r2SCAN meta-GGA run on Au2 Mn1 Pd2 (space group C2/m, No. 12) finished: mean Bader basin volume (Mn) = 11.0 Å³, mean Bader basin volume (Pd) = 16.1 Å³, mean Bader basin volume (Au) = 18.3 Å³
r2SCAN meta-GGA run on C4 P1 Zr6 (space group Cmcm, No. 63) finished: mean Bader basin volume (Zr) = 13.3 Å³, mean Bader basin volume (C) = 15.0 Å³, mean Bader basin volume (P) = 24.0 Å³
r2SCAN meta-GGA run on SmZn (space group Pm-3m) finished: mean Bader basin volume (Sm) = 21.6 Å³, mean Bader basin volume (Zn) = 25.8 Å³
r2SCAN meta-GGA run on La8CoRuPt2 (space group P2/m) finished: mean Bader basin volume (La) = 30.7 Å³, mean Bader basin volume (Co) = 29.9 Å³, mean Bader basin volume (Ru) = 36.7 Å³, mean Bader basin volume (Pt) = 39.6 Å³